{"compound": "ordered BeTe0.5Se0.5", "space_group": "R3m, no. 160", "method": "HSE06", "calculated smallest direct gap [eV]": 3.21}
{"compound": "cesium thallium manganese chloride Cs3TlMn2Cl8", "space_group": "P-3m1, no. 164", "method": "HSE06", "calculated smallest direct gap [eV]": 4.96, "calculated energy gap including spin-orbit interaction [eV]": 4.63}